GaAlBP3 in P3m1, +0.75% biaxial strain in the (0001) plane; DFT (PBEsol); energy difference ΔE with respect to the unstrained lattice 1.201 meV atom⁻¹; half-trace of the in-plane stress tensor (compression negative) 1.490 GPa
α-TeO2 in P41212, +3% biaxial strain in the (001) plane, other dimensions held; PET-OMat-S (machine-learned potential); energy difference ΔE with respect to the unstrained lattice 5.290 meV atom⁻¹; half-trace of the in-plane stress tensor (compression negative) 1.594 GPa